Computed values

Q: What does r²SCAN give for Nb2IrPd (P4/mmm, No. 123)?
A: The Drude plasma energy ħΩ_p is 6.46 eV, the Fermi velocity vF (rms) is 5.64 ×10⁵ m/s, the bulk resistivity × electron mean free path is 7.09 ×10⁻¹⁶ Ω m², the smallest principal plasma frequency is 5.43 eV, the largest intraband plasma frequency is 6.93 eV and the ρ × λ (best axis) is 6.19 ×10⁻¹⁶ Ω m².

Q: What does r2SCAN+U ΔSCF, scaled to measurement give for SrCaW2O8 (C2/m, No. 12)?
A: The estimated lowest 4f→5d absorption energy of Ce³⁺ is 3.58 eV.

Q: What does r²SCAN give for ThCr2Si2-type PrNi2As2?
A: The C11 is 217 GPa, the C12 is 60.0 GPa, the C13 is 85.0 GPa, the C33 is 129 GPa, the C44 is 65.7 GPa and the C66 is 45.3 GPa.

Task: estimate the r²SCAN result for a (0001)-oriented ordered ZrSb0.5P0.5 surface (P63/mmc, No. 194) (terminated by a half layer of Sb over Zr).
Answer: WF 5.20 eV

Experiment gives WTe2 (1T', 6-layer polytype) a band gap of 0.06 eV (quantum spin Hall monolayer on bilayer graphene/6H-SiC, ARPES).
Task: estimate the OFR2 result for 2H-tungsten ditelluride.
Answer: calculated electronic band gap 0.93 eV

Q: What does PBEsol give for Co4AsP3SeS3 (R3, No. 146)?
A: The elastic stiffness coefficient c33 is 296.8 GPa, the elastic stiffness coefficient c44 is 143.5 GPa, the highest Γ-point phonon frequency of the simulation cell is 437.1 1/cm, the mixing energy relative to Co4P4SeS3 and Co4As4SeS3 in the R3 structure is 18.96 meV per atom, the Poisson's ratio νH in the Hill approximation is 0.197 and the longitudinal sound speed in the polycrystalline material is 7.496 km/s.

Q: What does r2SCAN+rVV10 give for Rb3TlNp2S6 (C2/m, No. 12)?
A: The mh* along c is 1.3 mₑ, the m*h,b is 1.6 mₑ and the effective hole mass mh along the reciprocal axis a* is 22 mₑ.

Task: estimate the PBEsol result for Ba2SrLa3Ca6 (I4mm, No. 107) (biaxial ε∥ = -1.5%, (110) plane).
Answer: wavenumber of the lowest-lying optical phonon at the Brillouin zone centre (negative if imaginary) 32.32 1/cm

Q: What does r²SCAN give for AgPd3Se6 (P21/m, No. 11)?
A: The orbital-resolved DOS at EF for Ag 4d (eV⁻¹ per Ag atom) is 0.071, the orbital-resolved DOS at EF for Pd 4d (eV⁻¹ per Pd atom) is 0.22 and the orbital-resolved DOS at EF for Se 4p (eV⁻¹ per Se atom) is 0.26.

Task: estimate the r2SCAN+rVV10 with HSE06 band edges result for Pm-3m BaSnO3(100) on Pa-3 RuS2(100).
Answer: band offset VBM(BaSnO3) − VBM(RuS2) -0.461 eV and band offset CBM(BaSnO3) − CBM(RuS2) 0.375 eV

Q: What does r²SCAN give for HfTiCu4 (Cmmm)?
A: The AFM ordering temperature (TN) is 128 K, the mean-field critical temperature is 146 K and the total magnon bandwidth W_mag is 99 meV.

Q: What does PBEsol give for InB3P2Sb2 (P3m1, No. 156)?
A: The wavenumber of the lowest-lying optical phonon at the Brillouin zone centre (negative if imaginary) is 53.06 1/cm.

Task: estimate the r²SCAN result for Sr5MgGa2 (I4/mcm).
Answer: Vzz(Mg) -0.83 ×10²¹ V/m², ηQ(Mg) 0.00, magnitude of the Mg quadrupole coupling constant 3.99 MHz, highest pure quadrupole resonance frequency of magnesium 1.20 MHz, Vzz(Ga) -6.26 ×10²¹ V/m² and ηQ(Ga) 0.42

Q: What does r2SCAN+rVV10 give for CuC10N2H6I4Br2 (P-1, No. 2)?
A: The E above hull is 308 meV per atom, the cohesive energy per atom is 4.48 eV atom⁻¹, the density ρ is 3.36 g/cm^3 and the SOC-corrected formation energy is 0.067 eV atom⁻¹.

Task: estimate the r2SCAN+rVV10 result for orthorhombic LaGaO3(100) grown on cubic AlAs(110).
Answer: work of separation (WoS) 1.96 J/m^2, shortest interatomic distance across the interface 1.82 angstrom and interfacial dipole -2.19 eV

Q: What does r²SCAN give for a (011)-oriented MgTi3Zn4 surface (Pmmm, No. 47) (terminated by TiZn over TiZn and TiZn)?
A: The WF is 3.92 eV.

Task: estimate the HSE06 result for a (100)-oriented Y2Sc5N7 surface (C2/m, No. 12) (10.2 Å thick film).
Answer: calculated minimum direct band gap 1.868 eV

Q: What does r²SCAN give for Sr4Cu2Mn3O8Se2 (I4/mmm, No. 139)?
A: The NN Mn–O separation is 1.92 angstrom, the NN Cu–Se separation is 2.48 angstrom and the NN Sr–O separation is 2.49 angstrom.

In experiments on Ba2YCu3O6 (tetragonal, P4/mmm), the ordered moment is 0.64 μB (for Cu, Cu(2) plane site, neutron diffraction).
Q: What does r²SCAN give for Ba2YCu3O6 (P4/mmm, No. 123)?
A: The largest atom-resolved magnetic moment is 0.58 μB, the volume magnetization μ0M is 0.00 T, the spin polarization ratio at the Fermi energy (absolute value) is 0.00 % and the E(lowest non-FM order) − E(FM) is -37 meV per magnetic atom.

Task: estimate the r2SCAN with HSE06 band edges result for the Va_{Mg} defect in SrMgGe (Pnma, No. 62) (in the growth environment that most promotes this defect).
Answer: defect formation energy of the 0 charge state for EF at the valence band edge 1.26 eV, defect formation energy of the -1 charge state for EF at the valence band edge 1.27 eV and defect formation energy of the -2 charge state for EF at the valence band edge 1.30 eV

Task: estimate the PBEsol result for Na2MgZrSe4 (P2/m, No. 10) (biaxial ε∥ = +1%, (010) plane) (remark: without LO-TO splitting).
Answer: maximum zone-center phonon frequency (no LO-TO splitting) 270 1/cm

Task: estimate the HSE06 result for migration of the sodium interstitial in zinc sulfide (F-43m, No. 216) (zinc-blende, charge state +1).
Answer: three-dimensional migration energy 0.98 eV

Task: estimate the r²SCAN result for Sc3CoRu2Ga3 (P-62m).
Answer: hyperbolic bandwidth 0.00 eV and mean imaginary dielectric constant ε₂ due to interband transitions at wavelengths of 800 to 2500 nm 49

Q: What does rev-vdW-DF2 give for a slab cut parallel to the (100) plane of Y2Au2Pb (~8 Å thick) (remark: doubtful)?
A: The mean density of states in a window of roughly ±0.2 eV centred on EF is 0.662 states/eV per atom.